DFT-PBEsol gives InAl₂BN₄ [Cm, monoclinic] a unit cell volume (16 atoms) of 165.3 Å³.
DFT (LDA) gives 1T-TiSe₂ a unit-cell volume (Z = 1) of 60.30 Å³.
DFT-PBE predicts that In2GaAs3 [P3m1] has a conventional cell volume (6 atoms) of 167.3 Å³ and a volume per atom of 27.89 Å³.
DFT-r2SCAN predicts that La3Bi5O12 [I-43m] has a cell volume V of 1464 Å³, a number of formula units Z of 4 and a volume per atom of 18.30 Å³.
DFT-r2SCAN predicts that SrRh₂SiGe [Cm, monoclinic] has a unit cell volume (Z = 6) of 556.8 Å³.
r²SCAN+U predicts that SrCaCrNbO₆ [Pc, monoclinic] has a unit cell volume of 238.0 Å³ and a number of formula units Z of 2.
DFT-PBEsol gives CdAl₂SnSb₄ [Cm, monoclinic] a volume of the conventional unit cell (Z = 2) of 506.8 Å³ and a volume per atom of 31.68 Å³.
DFT-r2SCAN gives VNi2Bi [P4/nmm] a unit cell volume (Z = 2) of 133.8 Å³.
DFT-HSE06 gives HgCr2Se4 [Fd-3m] a cell volume V (56 atoms) of 1268 Å³ and a volume per atom of 22.64 Å³.
DFT-r2SCAN gives Sn₂SO₃ [R3̄m, rhombohedral] a cell volume V (hexagonal axes) of 595.7 Å³ and a number of atoms in the cell of 36.
DFT-HSE06 predicts that Ti₄Ga₃ [P6/mmm, hexagonal] has a cell volume (7 atoms) of 109.1 Å³.
DFT-r2SCAN gives CoAg₃Ti₄ [C222, orthorhombic] a volume of the conventional unit cell of 255.0 Å³, a number of formula units Z of 2 and a volume per atom of 15.94 Å³.
DFT-PBEsol gives BaMgPb [Pnma, orthorhombic] a unit cell volume of 387.5 Å³ and a number of formula units Z of 4.
r²SCAN+rVV10 gives CsPtGe3 [I4mm] a conventional cell volume (Z = 2) of 225.9 Å³.
DFT-r2SCAN gives Cs₂Ca₂TeO₆ [C2/m, monoclinic] a unit-cell volume of 410.5 Å³ and a number of atoms in the cell of 22.
DFT-r2SCAN gives La2CoNiN [P4/mmm] a unit cell volume of 94.90 Å³, a number of formula units Z of 1 and a volume per atom of 18.98 Å³.
DFT-r2SCAN gives HfNbSi [P3m1, trigonal] a cell volume (Z = 1) of 57.16 Å³.
PBE+D3(BJ) gives HfSnTe₂S₂ [P2/m, monoclinic] a unit-cell volume of 161.6 Å³ and a number of atoms in the cell of 6.
DFT-r2SCAN gives MnTi₃N₃ [P4/mmm, tetragonal] a unit cell volume of 71.19 Å³ and a number of atoms in the cell of 7.
r²SCAN+rVV10 gives TlMnCrO₄ [Pmmn, orthorhombic] a unit cell volume (28 atoms) of 375.5 Å³.
r²SCAN+D3(BJ) gives AgCl [P63/mmc] a unit-cell volume (4 atoms) of 98.84 Å³.
PET-OMAD-S (machine-learned potential) gives In₂B₅P₃As₄ [R3m, rhombohedral] a unit-cell volume (hexagonal axes, 42 atoms) of 659.3 Å³.
DFT-PBEsol gives PbTiO₂Te [P4/mmm, tetragonal] a volume of the unit cell of 90.44 Å³ and a number of formula units Z of 1.
DFT-PBEsol gives TaRu₂ [Fd3̄m, cubic] a unit cell volume of 362.4 Å³, a number of atoms in the cell of 24 and a volume per atom of 15.10 Å³.